Calculated properties

| Compound | Symmetry | System | Theory | Remark | Result |
|---|---|---|---|---|---|
| monoclinic Co2 Mn3 Ni4 Pt3 | P2/m, monoclinic | - | PET-OMat-S (machine-learned potential) | - | frequency of the lowest Γ-point optical mode (negative values denote imaginary frequencies) 53.16 cm⁻¹ |
| tetragonal Cu1 Sb2 Sn1 | I-42d, tetragonal | - | DFT-r2SCAN | - | frequency of the lowest Γ-point optical mode (negative values denote imaginary frequencies) 51.00 cm⁻¹ |
| trigonal Ge1 S2 Se6 Sn3 | P3m1, trigonal | - | r²SCAN+D3(BJ) | - | frequency of the lowest Γ-point optical mode (negative values denote imaginary frequencies) 15.75 cm⁻¹ |
| orthorhombic O6 Pd1 Pt2 Sr1 | Cmmm, orthorhombic | +4.5% biaxial strain in the (100) plane | DFT-HSE06 | - | frequency of the lowest Γ-point optical mode (negative values denote imaginary frequencies) 108.5 cm⁻¹ |
| rhombohedral Ga1 Ge1 Sb1 | R-3m, rhombohedral | - | DFT (LDA) | - | frequency of the lowest Γ-point optical mode (negative values denote imaginary frequencies) 42.80 cm⁻¹ |
| ScNbP2 | R-3m | - | DFT-HSE06 | - | frequency of the lowest Γ-point optical mode (negative values denote imaginary frequencies) 165.6 cm⁻¹ |
| tetragonal Al1 As3 B2 | I-4m2, tetragonal | at 10 GPa | DFT-r2SCAN | - | frequency of the lowest Γ-point optical mode (negative values denote imaginary frequencies) 102.2 cm⁻¹ |
| trigonal Cl6 Ir1 Mg1 Rb1 | P312, trigonal | - | DFT-PBEsol | - | frequency of the lowest Γ-point optical mode (negative values denote imaginary frequencies) 55.62 cm⁻¹; relative permittivity εr (electronic contribution, averaged over directions) 3.060; energy at which optical absorption first reaches 10 per micrometre 4.062 eV; reflectivity R(λ = 589 nm) 12.20 %; refractive index n (λ = 589 nm) 2.074; k (589 nm) 0.007 |
| rhombohedral Cd4 S1 Se1 Te2 | R3m, rhombohedral | -1% biaxial strain in the (0001) plane | PET-MAD-S 1.6 (machine-learned potential) | - | frequency of the lowest Γ-point optical mode (negative values denote imaginary frequencies) 25.32 cm⁻¹ |
| rhombohedral Au2 Pt3 | R-3m, rhombohedral | - | DFT-r2SCAN | - | frequency of the lowest Γ-point optical mode (negative values denote imaginary frequencies) 30.67 cm⁻¹ |
| cubic Al1 Mn6 Pt1 | Pm-3, cubic | - | MACE-MPA-0 (machine-learned potential) | - | frequency of the lowest Γ-point optical mode (negative values denote imaginary frequencies) 104.0 cm⁻¹ |
| tetragonal Ga4 Mn1 Re3 Si4 | I4mm, tetragonal | -1.5% uniaxial strain along [110] | PET-MAD-S 1.6 (machine-learned potential) | - | frequency of the lowest Γ-point optical mode (negative values denote imaginary frequencies) 104.5 cm⁻¹ |
| Mg2Pb2SnS5 | R3m | -2.4% uniaxial strain along [0001] | DFT-PBEsol | - | frequency of the lowest Γ-point optical mode (negative values denote imaginary frequencies) 39.24 cm⁻¹ |
| InGaB2N4 | P3m1 | - | MACE-MPA-0 (machine-learned potential) | - | frequency of the lowest Γ-point optical mode (negative values denote imaginary frequencies) 64.49 cm⁻¹ |
| tetragonal Br5 Cs2 K1 O1 Zr1 | I4mm, tetragonal | - | DFT-PBEsol | - | frequency of the lowest Γ-point optical mode (negative values denote imaginary frequencies) -32.00 cm⁻¹; relative permittivity εr (electronic contribution, averaged over directions) 3.114; long-wavelength refractive index n∞ averaged over polarisation directions 1.765; extraordinary minus ordinary refractive index -0.044 |
| SrCaAl | P4/nmm | - | DFT-HSE06 | - | frequency of the lowest Γ-point optical mode (negative values denote imaginary frequencies) 74.27 cm⁻¹ |
| C15b MgCu4Sn | - | -1% biaxial strain in the (001) plane | PET-OMAD-S (machine-learned potential) | - | frequency of the lowest Γ-point optical mode (negative values denote imaginary frequencies) 68.96 cm⁻¹ |
| 1T-HfSe2 | P-3m1, trigonal | +1.6% uniaxial strain along [1-100], other dimensions held | rVV10 | - | frequency of the lowest Γ-point optical mode (negative values denote imaginary frequencies) 80.66 cm⁻¹ |
| orthorhombic Al2 Bi1 Ga2 P2 Sb1 | Pmm2, orthorhombic | - | DFT (LDA) | - | frequency of the lowest Γ-point optical mode (negative values denote imaginary frequencies) 50.12 cm⁻¹ |
| rhombohedral Be2 Cd1 Se5 Zn2 | R3m, rhombohedral | - | DFT-PBEsol | - | frequency of the lowest Γ-point optical mode (negative values denote imaginary frequencies) 33.58 cm⁻¹; relative permittivity εr (electronic contribution, averaged over directions) 6.965; long-wavelength refractive index n∞ averaged over polarisation directions 2.639 |
| HgIn2Se2 | R-3m | - | DFT-PBEsol | doubtful: it relaxed to a cell whose proportions differ from the given one's by over 8% | frequency of the lowest Γ-point optical mode (negative values denote imaginary frequencies) 17.23 cm⁻¹ |
| InGa4BAs6 | P3m1 | - | GFN1-xTB (tight binding) | - | frequency of the lowest Γ-point optical mode (negative values denote imaginary frequencies) 14.36 cm⁻¹ |
| cubic Ni3 Pd1 | Pm-3m, cubic | on the lattice of Ni3Fe | DFT-HSE06 | - | frequency of the lowest Γ-point optical mode (negative values denote imaginary frequencies) 180.0 cm⁻¹ |
| orthorhombic O4 Sn1 Zr1 | Cmmm, orthorhombic | - | DFT-PBEsol | - | frequency of the lowest Γ-point optical mode (negative values denote imaginary frequencies) 118.3 cm⁻¹; mean phonon thermal conductivity κph at a temperature of 300 K 27.05 W m-1 K-1; average lattice thermal conductivity of the isotopically pure crystal at 300 K 27.77 W m-1 K-1 |